First-principles data

r2SCAN run on TaNb6Mo5 (Cmmm) finished: E_above_hull = 28 meV per atom, energy of cohesion = 6.33 eV/atom, DOS at EF = 0.65 per eV per atom, unenhanced Sommerfeld coefficient γ = 18.4 mJ/(mol K²), mass per unit volume = 9.98 g/cm^3, formation energy E_f calculated with spin–orbit coupling (SOC) = -0.104 eV/atom
r2SCAN+rVV10 run on gadolinium oxybromide (GdOBr) (P4/nmm, No. 129) finished: phonon entropy Sph(50 K) = 12.0 J/(mol K), phonon entropy Sph(100 K) = 34.8 J/(mol K), phonon entropy Sph(200 K) = 69.6 J/(mol K), phonon entropy Sph(298 K) = 94.5 J/(mol K), phonon entropy Sph(600 K) = 143.1 J/(mol K), phonon entropy Sph(1000 K) = 180.3 J/(mol K)
r2SCAN+U run on Mg30MnFeO32 (magnesium manganese iron oxide) (Pmmm, No. 47) finished: heat capacity at constant volume (50 K) = 32 J/(mol K), heat capacity at constant volume (100 K) = 275 J/(mol K), heat capacity at constant volume (200 K) = 870 J/(mol K), heat capacity at constant volume (298 K) = 1184 J/(mol K), heat capacity at constant volume (600 K) = 1478 J/(mol K), heat capacity at constant volume (1000 K) = 1549 J/(mol K)
r2SCAN run on HfTiPd (I4mm) finished: E_above_hull = 18 meV per atom, energy of cohesion = 5.51 eV/atom, DOS at EF = 0.58 per eV per atom, unenhanced Sommerfeld coefficient γ = 4.11 mJ/(mol K²), mass per unit volume = 10.46 g/cm^3, formation energy E_f calculated with spin–orbit coupling (SOC) = -0.467 eV/atom
PET-OMAD-S (machine-learned potential) run on zirconium(IV) sulfide (ZrS2) (Fd-3m, No. 227) finished: mean coefficient of linear thermal expansion at room temperature = 7.786 ×10⁻⁶ K⁻¹, average Grüneisen parameter at room temperature = 0.582, constant-pressure heat capacity at room temperature = 68.19 J/(mol K), absolute entropy at 298.15 K = 86.85 J/(mol K) [experiment: ZrS2 (P-3m1): linear thermal expansion coefficient = 11.7 10⁻⁶/K (300 to 1273 K), heat capacity = 68.8 J/(mol K) (298 K), standard entropy = 18.7 cal/(mol K) (298 K)]
r2SCAN+rVV10 run on delafossite CeKS2 finished: phonon entropy Sph(50 K) = 13.2 J/(mol K), phonon entropy Sph(100 K) = 45.6 J/(mol K), phonon entropy Sph(200 K) = 100.0 J/(mol K), phonon entropy Sph(298 K) = 136.8 J/(mol K), phonon entropy Sph(600 K) = 204.4 J/(mol K), phonon entropy Sph(1000 K) = 254.8 J/(mol K)
r2SCAN run on Pd-Ag-Au compound PdAg6Au5 (C2/m, No. 12) finished: E_above_hull = 17 meV per atom, energy of cohesion = 3.28 eV/atom, DOS at EF = 0.26 per eV per atom, unenhanced Sommerfeld coefficient γ = 7.4 mJ/(mol K²), mass per unit volume = 14.05 g/cm^3, formation energy E_f calculated with spin–orbit coupling (SOC) = -0.079 eV/atom
r2SCAN+rVV10 run on HgCdTe2 (mercury cadmium telluride) (Pnma, No. 62) finished: heat capacity at constant volume (50 K) = 60.8 J/(mol K), heat capacity at constant volume (100 K) = 84.8 J/(mol K), heat capacity at constant volume (200 K) = 95.6 J/(mol K), heat capacity at constant volume (298 K) = 97.6 J/(mol K), heat capacity at constant volume (600 K) = 99.2 J/(mol K), heat capacity at constant volume (1000 K) = 99.6 J/(mol K)
r2SCAN run on rock-salt BaTe (Fm-3m) finished: mean coefficient of linear thermal expansion at room temperature = 14.30 ×10⁻⁶ K⁻¹, average Grüneisen parameter at room temperature = 1.422, constant-pressure heat capacity at room temperature = 50.14 J/(mol K), absolute entropy at 298.15 K = 100.28 J/(mol K) [experiment: standard entropy = 99.6 J/(mol K) (298 K)]
r2SCAN run on Al3BP4 (P-4m2, No. 115) finished: softest optical mode frequency at q = 0 (negative if unstable) = 122.3 cm⁻¹, mean coefficient of linear thermal expansion at room temperature = 3.810 ×10⁻⁶ K⁻¹, average Grüneisen parameter at room temperature = 0.644, constant-pressure heat capacity at room temperature = 157.52 J/(mol K), absolute entropy at 298.15 K = 146.16 J/(mol K)
r2SCAN, harmonic, at constant volume run on silicon dioxide (SiO2) (R-3c, No. 167) finished: harmonic phonon specific heat Cph at 298 K using the r2SCAN functional = 43.8 J/(mol K) [experiment: SiO2 (quartz, P3121): heat capacity = 44.4 J/(mol K) (300 K, constant stress)]
r2SCAN run on La3Pd4Ga2 (C2/m) finished: E_above_hull = 20 meV per atom, energy of cohesion = 4.63 eV/atom, DOS at EF = 0.75 per eV per atom, unenhanced Sommerfeld coefficient γ = 15.84 mJ/(mol K²), mass per unit volume = 8.15 g/cm^3
r2SCAN run on Ca-Pt-Sn compound Ca3PtSn5 (P-62m, No. 189) finished: E_above_hull = 46 meV per atom, energy of cohesion = 3.79 eV/atom, DOS at EF = 0.37 per eV per atom, unenhanced Sommerfeld coefficient γ = 7.92 mJ/(mol K²), mass per unit volume = 6.42 g/cm^3, formation energy E_f calculated with spin–orbit coupling (SOC) = -0.644 eV/atom
harmonic phonons (r2SCAN+U, with PBEsol+U's Born charges) run on Li2CrO3 (C2/c) finished: phonon entropy at 298 K calculated with r²SCAN+U = 87.0 J/(mol K), harmonic lattice specific heat at T = 298 K at the r²SCAN+U level = 106.8 J/(mol K), lowest phonon frequency at cell-doubling wave vectors (r2SCAN+U, negative if imaginary) = 90 cm⁻¹, ratio of upper to lower edge of the lowest phonon band gap (r2SCAN+U, 1 if no gap) = 1.09, highest Γ-point phonon frequency without LO-TO splitting (r2SCAN+U) = 808 cm⁻¹, frequency of the most unstable phonon mode from r²SCAN+U (negative, or 0 if all modes are stable) = 0 cm⁻¹
r2SCAN run on Ni-Ir compound Ni5Ir3 (P4/mmm, No. 123) finished: E_above_hull = 75 meV per atom, energy of cohesion = 5.52 eV/atom, DOS at EF = 1.21 per eV per atom, unenhanced Sommerfeld coefficient γ = 22.80 mJ/(mol K²), mass per unit volume = 14.95 g/cm^3, formation energy E_f calculated with spin–orbit coupling (SOC) = 0.055 eV/atom
r2SCAN run on Ag3CuF7 (silver copper fluoride) (Cm, No. 8) finished: heat capacity at constant volume (50 K) = 76 J/(mol K), heat capacity at constant volume (100 K) = 148 J/(mol K), heat capacity at constant volume (200 K) = 221 J/(mol K), heat capacity at constant volume (298 K) = 246 J/(mol K), heat capacity at constant volume (600 K) = 267 J/(mol K), heat capacity at constant volume (1000 K) = 272 J/(mol K)
PBEsol+DMFT run on CaRhAs (calcium rhodium arsenide) (P42/mmc, No. 131) finished: Sommerfeld coefficient γ = 5.592 mJ/(mol K²)
r2SCAN run on NbFe6Ge6 (niobium iron germanide) (P6/mmm, No. 191) finished: E_above_hull = 11 meV per atom, energy of cohesion = 4.55 eV/atom, DOS at EF = 0.49 per eV per atom, unenhanced Sommerfeld coefficient γ = 15.1 mJ/(mol K²), mass per unit volume = 8.11 g/cm^3
r2SCAN run on Zr-Mo compound Zr3Mo (P4/mmm, No. 123) finished: E_above_hull = 98 meV per atom, energy of cohesion = 5.63 eV/atom, DOS at EF = 1.42 per eV per atom, unenhanced Sommerfeld coefficient γ = 13.40 mJ/(mol K²), mass per unit volume = 7.33 g/cm^3
r2SCAN run on LaNiGa2 (Cmmm) finished: E_above_hull = 0.0 meV per atom, energy of cohesion = 4.24 eV/atom, DOS at EF = 0.64 per eV per atom, unenhanced Sommerfeld coefficient γ = 6.04 mJ/(mol K²), mass per unit volume = 7.09 g/cm^3
r2SCAN+rVV10 run on Bi3S6Si (Cmc21, No. 36) finished: E_above_hull = 99 meV per atom, energy of cohesion = 3.52 eV/atom, DOS at EF = 0.47 per eV per atom, unenhanced Sommerfeld coefficient γ = 11.0 mJ/(mol K²), mass per unit volume = 5.70 g/cm^3, formation energy E_f calculated with spin–orbit coupling (SOC) = -0.386 eV/atom
PBEsol+DMFT run on HoFe3B2 (holmium iron boride) (P6/mmm, No. 191) finished: Sommerfeld coefficient γ = 40.188 mJ/(mol K²)
r2SCAN run on Ni-Sn compound Ni5Sn7 (I4mm, No. 107) finished: E_above_hull = 72 meV per atom, energy of cohesion = 3.94 eV/atom, DOS at EF = 0.35 per eV per atom, unenhanced Sommerfeld coefficient γ = 9.7 mJ/(mol K²), mass per unit volume = 8.58 g/cm^3, formation energy E_f calculated with spin–orbit coupling (SOC) = -0.099 eV/atom
r2SCAN run on TiPtSi (titanium platinum silicide) (F-43m, No. 216) finished: mean coefficient of linear thermal expansion at room temperature = 6.271 ×10⁻⁶ K⁻¹, average Grüneisen parameter at room temperature = 1.555, constant-pressure heat capacity at room temperature = 67.11 J/(mol K), absolute entropy at 298.15 K = 77.85 J/(mol K)